Q: What does HSE06 give for NiSn2 (Fm-3m)?
A: The conventional cell volume (Z = 4) is 240.7 Å³.

Task: estimate the r2SCAN+rVV10 result for Al2Te2Se (Cmc2_1, orthorhombic).
Answer: unit cell volume (60 atoms) 1792 Å³

Q: What does r2SCAN give for Li2Mn3O(BO3)2 (Cc, monoclinic)?
A: The unit cell volume is 583.0 Å³, the number of formula units Z is 4 and the volume per atom is 10.41 Å³.

Q: What does PBEsol give for Cr3Si-type Nb3Si?
A: The cell volume V is 129.6 Å³ and the number of atoms in the cell is 8.

Task: estimate the r2SCAN+U result for FeVF7 (Imma).
Answer: conventional cell volume (Z = 4) 513.4 Å³

Q: What does EAM (force field) give for W (Im-3m, cubic)?
A: The conventional cell volume is 31.70 Å³ and the number of atoms in the cell is 2.

Task: estimate the r2SCAN+U result for SrLaFeO4 (I4mm, tetragonal).
Answer: volume of the conventional unit cell (Z = 2) 190.4 Å³ and volume per atom 13.60 Å³

Q: What does r2SCAN+rVV10 give for AgSbI4 (P2/m, monoclinic)?
A: The conventional cell volume (Z = 3) is 661.9 Å³ and the volume per atom is 36.77 Å³.

Q: What does r2SCAN+rVV10 give for Cs2Pb2Cl3I3 (P-4m2)?
A: The conventional cell volume is 430.7 Å³ and the number of formula units Z is 1.

Task: estimate the MS-PBEl result for ScRh3B2 (P6/mmm, hexagonal).
Answer: cell volume V (6 atoms) 75.43 Å³ and volume per atom 12.57 Å³

Q: What does vdW-DF3-opt2 give for L12 Pt3Sn (Pm-3m)?
A: The conventional cell volume (4 atoms) is 65.57 Å³.

Task: estimate the BEEF-vdW result for Cd2Hg3Te5 (R3m, rhombohedral).
Answer: conventional cell volume (hexagonal axes) 1138 Å³ and number of formula units Z 3

Task: estimate the r2SCAN result for Y4Pd3 (I-43d, cubic).
Answer: unit cell volume 674.0 Å³ and number of atoms in the cell 28

Task: estimate the PBEsol result for MgCu2GeTe4 (I-4).
Answer: cell volume (16 atoms) 446.8 Å³ and volume per atom 27.92 Å³

Q: What does PBEsol+U give for V4ON3 (Pm-3m, cubic)?
A: The cell volume (8 atoms) is 69.00 Å³.

Task: estimate the r2SCAN result for GeSi3 (C2/m, monoclinic).
Answer: cell volume (16 atoms) 331.2 Å³

Q: What does r2SCAN give for Ba2Ca3Ge (R-3m, rhombohedral)?
A: The cell volume (hexagonal axes, Z = 3) is 726.8 Å³ and the volume per atom is 40.38 Å³.

Task: estimate the vdW-DF-cx result for GaAlNAs (P3m1).
Answer: volume of the conventional unit cell 68.12 Å³, number of formula units Z 1 and volume per atom 17.03 Å³

Task: estimate the LDA result for Sn4SSe7 (C2, monoclinic) (remark: doubtful: it relaxed to a cell whose proportions differ from the given one's by over 8%).
Answer: unit cell volume (24 atoms) 675.6 Å³ and volume per atom 28.15 Å³

Q: What does r2SCAN give for Li2Sc2PdPtAl2 (P-4m2)?
A: The cell volume V (8 atoms) is 127.0 Å³.

Task: estimate the PBEsol result for Ta4Fe4Bi3Sb (P-43m, cubic).
Answer: unit-cell volume 213.5 Å³ and number of formula units Z 1

Q: What does rev-vdW-DF2 give for pilsenite (Bi4Te3) (R-3m, rhombohedral)?
A: The unit-cell volume (hexagonal axes, 21 atoms) is 751.4 Å³ and the volume per atom is 35.78 Å³.

Task: estimate the r2SCAN+rVV10 result for CsCuSeBr6 (C2, monoclinic).
Answer: unit-cell volume (Z = 2) 619.2 Å³

Task: estimate the PBEsol result for Hf3ZrC4 (Pmmm, orthorhombic).
Answer: cell volume 98.72 Å³ and number of formula units Z 1

Task: estimate the PET-OMat-S (machine-learned potential) result for HgZn2O3 (Fdd2, orthorhombic).
Answer: cell volume V (96 atoms) 1357 Å³

Q: What does PBEsol give for InAu2Bi (Pmma, orthorhombic)?
A: The unit cell volume (8 atoms) is 189.4 Å³.

Task: estimate the PET-OMat-S (machine-learned potential) result for MnFePb2 (P4/mmm, tetragonal) (remark: doubtful: it relaxed to a cell whose proportions differ from the given one's by over 8%).
Answer: volume of the unit cell 84.47 Å³, number of atoms in the cell 4 and volume per atom 21.12 Å³

Task: estimate the r2SCAN result for Y3BiRu4O14 (R-3m, rhombohedral).
Answer: unit-cell volume (hexagonal axes) 795.3 Å³ and number of formula units Z 3

Task: estimate the PBEsol result for CeBr3 (P6_3/m, hexagonal).
Answer: unit cell volume 235.6 Å³, number of formula units Z 2 and volume per atom 29.45 Å³

Task: estimate the HSE06 result for V6CrOs3Ru2 (Immm, orthorhombic).
Answer: unit cell volume (24 atoms) 312.8 Å³

Q: What does PET-MAD-S 1.6 (machine-learned potential) give for GaAl2N2As (Cm, monoclinic)?
A: The cell volume is 166.0 Å³, the number of formula units Z is 2 and the volume per atom is 13.83 Å³.

Q: What does r2SCAN give for CsRbPdF4 (Pmmm, orthorhombic)?
A: The unit cell volume (Z = 1) is 158.8 Å³.